Calculated properties

## Zr₀.₆Ta₀.₃₄Si₀.₀₆ glass
r2SCAN results
remark: a learned potential made the glass; not converged
thermopower at 300 K: 4.0 μV/K

## Mg2Pt5B [I4mm]
r2SCAN results
highest phonon energy: 86 meV

## intermetallic Y₃MgRh₄ [No. 166]
r2SCAN results
plasma energy: 5.0 eV
root mean square Fermi speed: 0.73 ×10⁶ m/s
states of both spins at Fermi level: 0.34 per eV per atom
electron phonon coupling lambda: 0.14
transport electron phonon coupling: 0.13
phonon energy below which half of the transport coupling lies: 14 meV

## HfZrO4 [Cmmm], Hf vacancy
HSE06 results
transition level above valence band (+2/+1): 0.03 eV
transition level below conduction band (+2/+1): 5.28 eV
transition level above valence band (+1/0): 1.14 eV
transition level below conduction band (+1/0): 4.16 eV
transition level above valence band (0/-1): 1.15 eV
transition level below conduction band (0/-1): 4.16 eV

## rubidium ruthenium bromide (Rb₂RuBr₆) [No. 225]
r2SCAN+rVV10 shifted to the HSE06 gap results
refractive index at long wavelengths: 2.30
electronic permittivity: 5.27
refractive index at 589 nm: 2.08
onset of direct absorption at 1 per μm: 1.62 eV
calculated onset above band gap: 0.11 eV
onset of direct absorption at 10 per μm: 1.62 eV

## cesium yttrium molybdenum oxide (CsYMo₂O₈) [No. 13]
r2SCAN+rVV10 results
energy of formation: -2.68 eV per atom

## C₁₈H₁₄N₂O₃ [No. 2]
r2SCAN+rVV10 results
electrons per atom (filled shells, C 2p): 2.7
band centre from the valence band top (filled shells, C 2p): -5.02 eV
electrons per atom (filled shells, H 1s): 0.7
band centre from the valence band top (filled shells, H 1s): -5.89 eV
electrons per atom (filled shells, O 2p): 4.4
band centre from the valence band top (filled shells, O 2p): -3.91 eV

## KNi₄(PO₄)₃ [No. 58]
r2SCAN+U results
effective density of valence states at 300 K: 1.6e+20 per cm³
distance to the next valence band of its spin: 0.00 eV
distance to the valence top of the other spin: 0.38 eV

## SrTaSO₇ [No. 2]
r2SCAN results
density: 4.99 g/cm³
energy above competing phases: 49 meV/atom
cohesive energy: 5.75 eV/atom

## cesium samarium oxide (CsSmO₂) [No. 194], holes
r2SCAN + SOC results
highest power factor over relaxation time (300 K): 24 ×10¹⁰ W/(m K² s)
highest power factor over relaxation time (600 K): 31 ×10¹⁰ W/(m K² s)
highest power factor over relaxation time (900 K): 33 ×10¹⁰ W/(m K² s)

## Na2UPuBr8 [P2/m]
r2SCAN+U results
net moment: 0.67 μB per atom

## intermetallic Zr₂Co₂Zn [No. 71]
r2SCAN results
volume: 15.8 Å³ per atom